| crystal | space group | case | functional | result |
|---|---|---|---|---|
| Rb2TlCd2F7 | I4/mmm | - | r²SCAN + SOC | E$_{g}$ (r2SCAN+SOC) 4.50 eV |
| Zr$_{3}$Co$_{4}$Ga$_{2}$ | C2/m, #12 | - | r²SCAN | total magnetic moment per atom 0.00 Bohr magnetons per atom |
| Zr$_{6}$RuTe$_{2}$ | P$\bar{6}$2m, #189 | - | r²SCAN | percent a-axis strain at 1% volumetric strain 0.32; percent change in lattice parameter c per 1% change in volume 0.35 |
| Fe$_{4}$CoAl$_{2}$(01$\bar{1}$8) slab | R$\bar{3}$m, #166 | - | r²SCAN | WF 4.14 eV |
| InAl$_{3}$Sb$_{4}$ | I$\bar{4}$2m, #121 | biaxially strained by -2% in the (100) plane | r²SCAN | frequency of the lowest Γ-point optical mode (negative values denote imaginary frequencies) 57.30 cm^-1; mean electronic dielectric constant ε$_{∞}$ 10.97; directionally averaged long-wavelength refractive index 3.312 |
| Ag$_{3}$PdNi | P2/m, #10 | - | EAM (force field) | isotropic shear modulus μ (Hill approximation) 39.22 GPa; VRH-averaged elastic modulus E 106.8 GPa; highest zone-center phonon frequency of the computed cell 217.1 cm^-1; energy relative to the composition-weighted average of Pd$_{4}$Ni and Ag$_{4}$Ni in their R$\bar{3}$m forms 46.53 meV per atom; polycrystalline Poisson's ratio ν (Hill average) 0.361; aggregate compressional wave velocity V$_{P}$ 4.151 km s⁻¹ |
| ZrTe$_{5}$ | Cmcm, #63 | biaxially strained by -2% in the (001) plane | r²SCAN+D3(BJ) | largest Te–ligand distance in the first coordination shell 3.596 angstrom; strain along the (001) plane normal 0.973 % |
| GdSn$_{2}$TaV$_{8}$O$_{28}$ | P$\bar{1}$, #2 | - | r²SCANh | cell volume per atom 16.6 Å3/atom |
| Mg$_{2}$Fe$_{3}$Ge$_{4}$ | Fmmm, #69 | - | r²SCAN | DOS at the Fermi level 0.45 per eV per atom |
| ZrFeAl$_{3}$ | Pnma, #62 | - | r²SCAN | d ln μ/d ln V of the magnetic moment μ 1.53; hydrostatic bulk modulus 108 GPa |
| CrZrO$_{4}$ | P2/c, #13 | 600 K | r²SCAN+U | lattice thermal conductivity 4.9 W/mK; phonon thermal conductivity of the isotopically pure crystal 4.9 W/mK; lattice thermal conductivity κ$_{L}$ for 100 nm grains 4.1 W/mK; phonon thermal diffusivity 1.3 mm²/s; isochoric heat capacity per unit volume 3.71 MJ/(m³ K); mode-heat-capacity-weighted average anharmonic linewidth as a percentage of frequency 4.2 |
| KMnBi | P4/nmm, #129 | - | r²SCAN+rVV10 | compression modulus 25 GPa |